Cs2Pb2S3 (P21/c) | r2SCAN + SOC | r2SCAN gap with the coupling 1.05 eV